Simulation summary

Compound, Space group, Method, Result
monoclinic NiPt3GeSi3, Pm, DFT-r2SCAN, unit-cell volume (8 atoms) 117.2 Å³
tetragonal GaAuCuBO4, I-4, DFT-PBEsol, unit-cell volume (Z = 2) 167.6 Å³; volume per atom 10.47 Å³
orthorhombic AlGaS2Se, Cmc21, rev-vdW-DF2, unit-cell volume (Z = 4) 425.1 Å³
cubic SrSnO3, Pm-3m, DFT-PBEsol, unit-cell volume 66.96 Å³; number of formula units Z 1; volume per atom 13.39 Å³
CO2, R-3c, DFT-r2SCAN, unit-cell volume (hexagonal axes) 1056 Å³; number of formula units Z 24
monoclinic Ba3AuAg3 intermetallic, C2/m, SevenNet-0 (machine-learned potential), unit-cell volume (Z = 4) 973.5 Å³
C7H6N4Se3, P-1, rVV10, unit-cell volume (Z = 2) 513.0 Å³
La2Mg4FePt, Amm2, DFT-r2SCAN, unit-cell volume (16 atoms) 378.2 Å³
tetragonal HfPtPd2 intermetallic, P4/mmm, DFT-r2SCAN, unit-cell volume (Z = 1) 63.36 Å³
tetragonal rubidium gadolinium telluride RbGdTe4, P4/nbm, DFT-PBEsol, unit-cell volume 415.1 Å³; number of atoms in the cell 12
rhombohedral In4AsSb3, R3m, PET-OMat-S (machine-learned potential), unit-cell volume (hexagonal axes) 835.4 Å³; number of formula units Z 3
tetragonal Al2SnB2O6F2, I41/amd, DFT-HSE06, unit-cell volume (104 atoms) 1450 Å³
orthorhombic Ti4CO, Imma, DFT-r2SCAN, unit-cell volume (Z = 4) 301.7 Å³
orthorhombic SnSiO4, Fmmm, DFT-r2SCAN, unit-cell volume 1095 Å³; number of formula units Z 8; volume per atom 22.81 Å³
trigonal calcium magnesium telluride Ca2MgTe3, P-3m1, SCAN+rVV10, unit-cell volume (6 atoms) 180.5 Å³; volume per atom 30.08 Å³
tetragonal lanthanum silver fluoride LaAg5F8, I-4m2, DFT-r2SCAN, unit-cell volume 427.8 Å³; number of formula units Z 2
monoclinic WPt3Ni intermetallic, C2/c, DFT-r2SCAN, unit-cell volume 287.5 Å³; number of atoms in the cell 20
NaFeS2, I222, DFT-r2SCAN, unit-cell volume 419.7 Å³; number of atoms in the cell 16; volume per atom 26.23 Å³
In2Ga3AlAs6, Cm, DFT-PBEsol, unit-cell volume 586.6 Å³; number of formula units Z 2
orthorhombic Ca3Ga3Al intermetallic, Imm2, DFT-r2SCAN, unit-cell volume 344.7 Å³; number of atoms in the cell 14; volume per atom 24.62 Å³
hexagonal iron fluoride FeF3, P6322, DFT-HSE06, unit-cell volume 96.16 Å³; number of formula units Z 2
trigonal HgCdAsBr, P3m1, PBE+D3(BJ), unit-cell volume (4 atoms) 127.2 Å³
tetragonal magnesium cadmium zinc selenide Mg2CdZnSe4, P-42m, SevenNet-0 (machine-learned potential), unit-cell volume (8 atoms) 214.4 Å³
rhombohedral Rb2CsSbF6, R3, CAM-B3LYP, "unit-cell volume (hexagonal axes, 30 atoms) 667.4 Å³; volume per atom 22.25 Å³"